1. C3Ti5V (C2/m): r²SCAN total spin moment 0.00 μB per formula unit